DFT results

Within r²SCAN, Mg2Ru5GeB2 in P4/mbm, #127 is found to have an average QTAIM atomic volume of Mg of 5.2 Å³, an average QTAIM atomic volume of Ru of 17.6 Å³, an average QTAIM atomic volume of Ge of 12.8 Å³ and an average QTAIM atomic volume of B of 7.9 Å³. Within r²SCAN, Cs2Ti(IO3)6 in R-3 is found to have a Vzz at the Cs nucleus of 4.23 ×10²¹ V/m², a Cs-site field-gradient asymmetry parameter of 0.00, a magnitude of the Cs quadrupole coupling constant of 0.351 MHz, a highest NQR transition frequency for Cs of 0.075 MHz, a Vzz at the Ti nucleus of 0.008 ×10²¹ V/m² and a Ti-site field-gradient asymmetry parameter of 0.00.